First-principles data

formula	symmetry	case	functional	remark	result	experiment
Nb2FeSi2	C2/m	-	r2SCAN	-	electron occupation of the 4d subshell per niobium atom 4.4; centroid of the occupied Nb 4d PDOS (EF = 0) -2.64 eV; electron occupation of the 3d subshell per iron atom 7.0; centroid of the occupied Fe 3d PDOS (EF = 0) -2.13 eV; electron occupation of the 3p subshell per silicon atom 2.9; centroid of the occupied Si 3p PDOS (EF = 0) -4.05 eV	-
AgSeO4	Pnma	-	r2SCAN	-	highest spin moment in any atom-centred sphere 0.41 Bohr magnetons; average spin splitting within 1 eV below the valence band maximum 0.023 eV; average spin splitting in the lowest 1 eV of unoccupied states 0.007 eV; altermagnetic stabilisation energy, min E_other − min EAM 11 meV per magnetic atom	-
CuLa2SbS5	Ima2	(100) surface, terminated by a half layer of S, with LaCu beneath, from the bulk band edges	r2SCAN	-	surface ionisation energy 6.09 eV	-
intermetallic Ca2Ag3Ga	Cm	-	r2SCAN	-	ħω_p (intraband, unscreened) 3.79 eV; smallest eigenvalue of the unscreened plasma frequency tensor 2.89 eV; ħω of the lowest plasmon 10.42 eV; −ε1/ε2 at 633 nm 0.70; opaque-surface solar absorptance α_sol 32 %; visible transmittance T_vis at a film thickness of 10 nm 31 %	-
Ga2SnTe (gallium tin telluride)	I-42d	conduction electrons	r2SCAN + spin-orbit coupling	The undoped crystal's own electrons and holes change the coefficient by 10 μV/K or more up to 10¹⁸ per cm³ at 600 K and up to 10¹⁹ at 900 K, and the second set's often at heavier doping and lower temperature too. Those values hang on the gap, and on giving electrons and holes the same relaxation time. r2SCAN usually makes a gap too narrow. HSE06 gives these bands a gap of 0.56 eV	maximum PF/τ at room temperature 14 ×10¹⁰ W/(m K² s); maximum PF/τ at 600 K 42 ×10¹⁰ W/(m K² s); maximum PF/τ at 900 K 74 ×10¹⁰ W/(m K² s)	-
cuprous telluride (Cu2Te)	P-3m1	-	r2SCAN	-	ρ_calc 7.19 g/cc; decomposition energy ΔEd (compound minus competing phases) 28 meV atom⁻¹; cohesion energy 3.40 eV/atom; total DOS at the Fermi energy 0.13 per eV per atom	Cu2Te (hexagonal, P6/mmm): density 7.41 g/cm³ (calculated (X-ray) density); Cu2Te (phase not stated): cohesive energy 3.18 eV per atom (heats of formation)
WP4	C2/c	-	r2SCAN	-	dNN(P–P) 2.20 Å; minimum W–P interatomic distance 2.39 Å	-
intermetallic TaPd	P4/nmm	palladium-site indium (InPd), 1 in 16	r2SCAN+SOC	-	substitutional energy 1.29 eV	-
PdGeAs4	P21/c	-	r2SCAN	-	centroid of the occupied As 4s PDOS (EF = 0) -10.99 eV; electron occupation of the 4p subshell per arsenic atom 3.3; centroid of the occupied As 4p PDOS (EF = 0) -3.50 eV	-
Bi6SbO12	R-3	-	r2SCAN	-	(ρλ)_max (worst transport axis) 55.1 ×10⁻¹⁶ Ω m²	-
intermetallic Sc2ZrGa4	I4/mmm	-	r2SCAN	-	electron occupation of the 3d subshell per scandium atom 1.9; centroid of the occupied Sc 3d PDOS (EF = 0) -1.88 eV; electron occupation of the 4d subshell per zirconium atom 2.9; centroid of the occupied Zr 4d PDOS (EF = 0) -1.43 eV; electron occupation of the 4s subshell per gallium atom 1.1; centroid of the occupied Ga 4s PDOS (EF = 0) -6.62 eV	-
monoclinic indium monoselenide	C2/m	indium vacancy (VIn)	r2SCAN+rVV10 with HSE06 band edges	further charges may be stable	number of unpaired electrons per defect of charge +3 0.00; number of unpaired electrons per defect of charge +1 0.00; number of unpaired electrons per defect of charge 0 1; number of unpaired electrons per defect of charge -1 0.00; number of unpaired electrons per defect of charge -2 1; number of unpaired electrons per defect of charge -3 0.00	-
Ba4YNb3O12 (barium yttrium niobium oxide)	Im-3m	-	r2SCAN	-	L* value 34; redness (a*) -7; b* -10; chroma C* 12	-
ScMoReC3 (scandium molybdenum rhenium carbide)	P63mc	-	r2SCAN	-	V/N 10.6 A^3/atom	-
BaCoC2O6	P-1	-	r2SCAN+U	-	splitting between the top valence band and the next same-spin band 0.27 eV	-
intermetallic CaLaNiCu	Amm2	-	r2SCAN	-	optical dielectric constant (real part, 633 nm) -3.9; imaginary part of the relative permittivity at 633 nm 16	-
LaScTi2O6 (lanthanum scandium titanium oxide)	R3	-	PBEsol	-	net spin moment 0.20 μ_B/atom	-
Al2Zn3SeS5	R3	-	r2SCAN	-	V/N 21.2 A^3/atom	-
intermetallic Rh4PdGa3	P4/mmm	-	r2SCAN	-	net spin moment 0.14 μ_B/atom	-
V2OF5	P1	-	r2SCAN+U and HSE06	-	maximum thickness-shear electromechanical coupling coefficient k² 2.3 %; largest effective e31 of a substrate-clamped film 0.37 C m⁻²; highest piezoelectric harvester figure of merit 2.2 GPa	-
Cu2LaGeP	P4/nmm	-	r2SCAN	-	G-modulus 57.3 GPa; E 146 GPa; Poisson's ratio 0.28; ρ_calc 7.13 g/cc; bulk modulus B 109 GPa; A^U 0.06	-
BaPd2F11 (barium palladium fluoride)	I4/mcm	-	r2SCAN	has imaginary modes; may be too low, without LO-TO splitting	highest lattice vibrational frequency 673 cm^-1	-
Sc2I2Cl	C2/m	-	r2SCAN+rVV10	-	electron effective mass me* along the b direction 1.4 m₀; effective mass of electrons at an angle of 4° to [10−1] 3.1 m₀; effective mass of electrons at an angle of 24° to [101] 6.0 m₀	-
B2 CoGa	Pm-3m	dilute As solute	r2SCAN	it replaces Ga	solution enthalpy at the solid solubility limit 0.98 eV; change in volume on solute incorporation 1.8 Å³ per solute atom	-
intermetallic NbPdAuZn	P4mm	-	r2SCAN	-	formation energy from the elements -0.32 eV/atom	-
Sc2Si3Ge	Pm	-	HSE06	-	computed energy gap 0.00 eV	-
tetragonal SrSnO3	I4/mcm	Sn vacancy, in the growth that favours it most	r2SCAN with HSE06 band edges	-	formation energy at the VBM for charge state -4 13.80 eV	-
junction between β-Al0.25In0.25Ga1.5O3 and β-Al0.75In0.5Ga0.75O3, coherently strained to (−201)-oriented β-Ga2O3	-	-	a dielectric-dependent hybrid + spin-orbit coupling	-	conduction-band edge of β-Al0.75In0.5Ga0.75O3 above that of β-Al0.25In0.25Ga1.5O3 0.0816 eV; computed Eg(β-Al0.25In0.25Ga1.5O3) 5.05 eV; computed Eg(β-Al0.75In0.5Ga0.75O3) 4.97 eV	-
zinc monoarsenide (ZnAs)	P-1	-	r2SCAN	-	vibrational Helmholtz free energy at 50 K 27 meV atom⁻¹; vibrational Helmholtz free energy at 100 K 21 meV atom⁻¹; vibrational Helmholtz free energy at 200 K -2 meV atom⁻¹; vibrational Helmholtz free energy at 298 K -36 meV atom⁻¹; vibrational Helmholtz free energy at 600 K -185 meV atom⁻¹; vibrational Helmholtz free energy at 1000 K -441 meV atom⁻¹	-
cubic InAs(110)/orthorhombic GeSe(001) heterostructure	-	-	r2SCAN+rVV10 with HSE06 band edges	-	valence-band edge of InAs above that of GeSe -0.22 eV; conduction-band edge of InAs above that of GeSe -1.26 eV	-
Zn4S3Se	P3m1	-	PBEsol	-	lowest q = 0 optical phonon frequency ν_opt (minus sign if imaginary) 45.86 cm^-1; orientation-averaged phonon thermal conductivity at room temperature 18.27 W/m·K; phonon thermal conductivity perpendicular to the c-axis at room temperature 19.64 W/m·K; κL along the c axis at room temperature 15.55 W/m·K; mean phonon thermal conductivity κph at room temperature, excluding phonon-isotope scattering 19.32 W/m·K	-
Cr2Th3N6 (chromium thorium nitride)	I4/mmm	-	r2SCAN	-	net spin moment 0.00 μ_B/atom	-